Simulation summary

1. Hf2ZrRh (P4/mmm, No. 123), +0.8% uniaxial strain along [110]: HSEsol+SOC D(E) averaged from about 0.2 eV below to about 0.2 eV above E_F 0.680 states/eV per atom, average Fermi velocity 4.097 10⁵ m/s, strain energy 0.635 meV per atom, stress along the uniaxial loading direction (positive for tension) 1.285 GPa
2. LuScAl6 (Fm-3m, No. 225): r²SCAN bulk modulus B_0 91 GPa
3. Rh3B (Cmcm, No. 63): r²SCAN absorption cross section per unit volume of a small sphere in water from 400 to 700 nm 13 μm²/μm³, absorption cross section per unit volume of a small sphere in water from 700 to 1350 nm 3.1 μm²/μm³
4. GaAm3O6 (Cmc21): r²SCAN shifted to the HSE06 gap refractive index along the a axis at 589 nm 2.41, b-axis refractive index at 589 nm 2.35, refractive index along the c axis at 589 nm 2.38
5. B2 NiMn (Pm-3m), +4.5% uniaxial strain along [111], other dimensions held: MEAM (force field) lowest zone-center optical phonon frequency (negative if imaginary) 265.3 1/cm
6. ZnNi4O6 (Cmcm, No. 63): PBEsol+DMFT at 600 K minimum of the magnetic-ion character at the VBM and at the CBM (DMFT, 0 if gapless or if the gap is set by a wide band) 0.00 %
7. NbMnRuIr (F-43m, No. 216): HSE12s computed electronic band gap 0.0 eV
8. angelellite (Fe4O3(AsO4)2) (P-1, No. 2), (10-2) slab: r²SCAN+U specific surface energy 0.7 J/m²
9. Cu2CdGeTe2Se2 (Fmm2), Sb on Ge's site: r²SCAN+rVV10 with HSE06 band edges PL FWHM (300 K, hole capture, initial charge 0) 0.21 eV
10. SrLaSbTe (R3m), Mn on La's site, in the growth that favours it most: r²SCAN+rVV10 with HSE06 band edges (remark: further charges may be stable) defect formation enthalpy with the Fermi energy at midgap 1.35 eV
11. orthorhombic perovskite CaVO3, bands: r2scan: constrained RPA (on r²SCAN's bands without spin) partially screened Coulomb interaction U of the frontier d bands (cRPA) 3.3 eV, constrained-RPA Hund's rule coupling in the frontier d manifold 0.41 eV, cRPA U/W ratio of the frontier d bands 1.47, ratio of the intersite electron-transfer energy cost to the hopping-induced orbital broadening 1.21
12. LaAu4In (F-43m, No. 216): HSE06 formation energy per atom -0.5 eV per atom
13. MnPdO4 (P2_1/c, No. 14): r²SCAN+U hole effective mass along the b axis 4.7 m₀, hole effective mass m_h* at 7° to the [10−1] axis 5.0 m₀, hole effective mass m_h* at 8° to the [101] axis 7.3 m₀
14. Ga4P2AsSb (P3m1, No. 156): PBEsol V/N 23 Å3/atom
15. CdZn4Te4Se (Imm2, No. 44), Cu(Zn) defect: r²SCAN+rVV10, against HSE06's band edges acceptor CTL w.r.t. VBM 0.48 eV, ionisation energy of the defect's deepest level with respect to the closer band edge 0.48 eV
16. ordered In0.75Al0.25P (P-43m, No. 215), P(i) defect: HSE06 trap level E_t − E_v (+3/+1) 0.10 eV, trap depth E_c − E_t (+3/+1) 1.91 eV, trap level E_t − E_v (+1/0) 1.18 eV, trap depth E_c − E_t (+1/0) 0.82 eV, trap level E_t − E_v (0/-1) 1.50 eV, trap depth E_c − E_t (0/-1) 0.50 eV